Computed values

| Formula | Method | ΔE$_{c}$ (Si$_{0.65625}$Ge$_{0.34375}$ relative to Si$_{0.9375}$Ge$_{0.0625}$) [eV] | ΔE$_{v}$ (Si$_{0.9375}$Ge$_{0.0625}$ relative to Si$_{0.65625}$Ge$_{0.34375}$) [eV] | Calculated band gap E$_{g}$ of Si$_{0.9375}$Ge$_{0.0625}$ [eV] | Calculated band gap E$_{g}$ of Si$_{0.65625}$Ge$_{0.34375}$ [eV] |
|---|---|---|---|---|---|
| Si$_{0.9375}$Ge$_{0.0625}$–Si$_{0.65625}$Ge$_{0.34375}$ heterointerface on a (001) Si$_{0.96875}$Sn$_{0.03125}$ substrate | HSE06 with spin–orbit coupling | 0.166 | -0.251 | 1.04 | 0.951 |